Calculated properties

* orthorhombic ScInS₃ in Cmc2₁, No. 36: r2SCAN and r2SCAN+rVV10 (remark: signs depend on the cell's orientation) clamped-ion electro-optic coefficient r33 1.41 pm/V, clamped-ion electro-optic coefficient r23 -0.65 pm/V, clamped-ion electro-optic coefficient r51 -1.52 pm/V, clamped-ion electro-optic coefficient r13 -1.61 pm/V, clamped-ion electro-optic coefficient r42 -0.47 pm/V
* tetragonal CsAgPo in P4/nmm, No. 129: CAM-B3LYP+SOC frequency of the lowest Γ-point optical mode (negative values denote imaginary frequencies) 22.72 1/cm
* monoclinic RbSrCrO₄ in P2₁/m, No. 11: r2SCAN+U convex hull distance ΔE_hull 56 meV per atom, D_calc 3.77 g/cm^3
* orthorhombic NaNb₃O₈ in Pmmn, No. 59: r²SCAN (remark: without LO-TO splitting) highest Γ-point phonon frequency 992 1/cm